First-principles data

triclinic MgV2Te2O10 (P-1)
functional: DFT (r2SCAN)
electron mass (at 10° from [1−1−1]): 2.2 m_e
electron mass (at 16° from [01−1]): 6.5 m_e
electron mass (at 12° from a): 14 m_e

CsK5F6 (C2/m)
functional: DFT (r2SCAN)
electron mass (along b): 0.53 m_e
electron mass (across that direction): 0.52 m_e

orthorhombic La2BiInO7 (Imma)
functional: DFT (r2SCAN)
electron mass (along a): 0.42 m_e
electron mass (along c): 0.48 m_e
electron mass (along b): 0.51 m_e

CsPb(HF2)3 (R-3)
functional: DFT (r2SCAN)
electron mass (in the ab plane): 1.4 m_e
electron mass (along c): 1.8 m_e

monoclinic RbCrP2Se4S3 (C2)
functional: r2SCAN+rVV10
electron mass (along b): 2.0 m_e
electron mass (at 15° from [101]): 14 m_e
electron mass (at 2° from [10−1]): 25 m_e

monoclinic Cs3TlV2Cl9 (C2/m)
functional: r2SCAN+U+rVV10
electron mass (at 17° from [101]): 24 m_e

Cs2NaLuAs2 (Ibam)
functional: r2SCAN+rVV10
electron mass (along c): 0.31 m_e
electron mass (along a): 0.51 m_e
electron mass (along b): 1.1 m_e

monoclinic PuBr2Cl5 (C2/m)
functional: r2SCAN+rVV10
electron mass (at 20° from the normal to the bc plane): 45 m_e

monoclinic Cu2Co3Mn3O16 (Cm)
functional: r2SCAN+U
electron mass (at 8° from the normal to the bc plane): 10 m_e
electron mass (along b): 17 m_e
electron mass (at 8° from c): 21 m_e

BaO6H4 (P1)
functional: DFT (r2SCAN)
electron mass (at 14° from [11−1]): 0.61 m_e
electron mass (at 10° from [1−10]): 1.3 m_e
electron mass (at 22° from [111]): 3.0 m_e

orthorhombic BaNiF4 (barium nickel fluoride) (Cmc2_1)
functional: r2SCAN+U
electron mass (along a): 6.5 m_e
electron mass (along c): 15 m_e

Li2SrGeSe4 (I-42m)
functional: DFT (r2SCAN)
electron mass (in the ab plane): 0.44 m_e
electron mass (along c): 0.36 m_e

orthorhombic K2TlTaO4 (Fmm2)
functional: DFT (r2SCAN)
electron mass (along c): 1.6 m_e
electron mass (along b): 2.4 m_e
electron mass (along a): 3.9 m_e

monoclinic C17H13N3OS (P2_1/m)
functional: r2SCAN+rVV10
electron mass (along b): 4.3 m_e
electron mass (at 13° from a): 10 m_e
electron mass (at 13° from the normal to the ab plane): 18 m_e

C18H14N4O6Zn (P-1)
functional: r2SCAN+rVV10
electron mass (at 16° from b): 2.3 m_e
electron mass (at 17° from the normal to the bc plane): 4.7 m_e
electron mass (at 9° from the normal to the ab plane): 18 m_e

monoclinic K6HF5 (C2/m)
functional: DFT (r2SCAN)
electron mass (at 15° from a): 1.6 m_e
electron mass (along b): 1.8 m_e
electron mass (at 15° from the normal to the ab plane): 2.2 m_e

orthorhombic BaNi2S3 (Cmcm)
functional: DFT (r2SCAN)
electron mass (along c): 1.4 m_e
electron mass (along b): 16 m_e
electron mass (along a): 48 m_e

hexagonal La3MnWO6S3 (P6_3/m)
functional: DFT (r2SCAN)
electron mass (in the ab plane): 41 m_e
electron mass (along c): 22 m_e

monoclinic NaBaUN3 (C2/c)
functional: DFT (r2SCAN)
electron mass (at 9° from [10−1]): 2.3 m_e
electron mass (along b): 3.6 m_e
electron mass (at 9° from [101]): 7.0 m_e

monoclinic CrTiBr6 (C2/c)
functional: r2SCAN+U+rVV10
electron mass (at 12° from [101]): 3.1 m_e
electron mass (along b): 6.2 m_e
electron mass (at 23° from [10−1]): 14 m_e

monoclinic Ge2SeS3 (Cm)
functional: r2SCAN+rVV10
electron mass (at 18° from the normal to the bc plane): 0.50 m_e
electron mass (at 18° from c): 0.68 m_e
electron mass (along b): 0.69 m_e

monoclinic NaMo2O2(PO4)(P2O7) (P2_1/c)
functional: r2SCAN+U
electron mass (along a): 2.1 m_e
electron mass (normal to the ab plane): 26 m_e

rhombohedral Ir2S3 (iridium(III) sulfide) (R-3c)
functional: DFT (r2SCAN)
electron mass (in the ab plane): 2.0 m_e
electron mass (along c): 0.83 m_e

orthorhombic RbAsO2 (rubidium metaarsenite) (Pbcm)
functional: DFT (r2SCAN)
electron mass (along c): 1.8 m_e
electron mass (along b): 1.9 m_e

monoclinic SrGa2P2 (P2_1/c)
functional: DFT (r2SCAN)
electron mass (along c): 0.25 m_e
electron mass (along b): 0.91 m_e
electron mass (normal to the bc plane): 0.94 m_e

tetragonal Cs2TcOBr5 (I4mm)
functional: r2SCAN+rVV10
electron mass (in the ab plane): 10 m_e
electron mass (along c): 5.4 m_e

monoclinic AgGeF5 (C2/c)
functional: DFT (r2SCAN)
electron mass (at 7° from c): 0.53 m_e
electron mass (at 7° from the normal to the bc plane): 0.56 m_e
electron mass (along b): 0.59 m_e

rhombohedral KPb2InBr6 (R3)
functional: r2SCAN+rVV10
electron mass (in the ab plane): 0.89 m_e
electron mass (along c): 1.4 m_e

InNbOCl4 (C2)
functional: r2SCAN+rVV10
electron mass (along c): 0.71 m_e
electron mass (along b): 1.2 m_e

orthorhombic Cs2Te2O5 (Pbca)
functional: DFT (r2SCAN)
electron mass (along b): 0.48 m_e
electron mass (along c): 0.49 m_e
electron mass (along a): 2.8 m_e

tetragonal Sr3AlSbO7 (I4mm)
functional: DFT (r2SCAN)
electron mass (in the ab plane): 0.47 m_e
electron mass (along c): 1.2 m_e

monoclinic RbGd(NH2)4 (C2/c)
functional: DFT (r2SCAN)
electron mass (along b): 0.47 m_e
electron mass (at 2° from a): 0.49 m_e
electron mass (at 2° from the normal to the ab plane): 0.52 m_e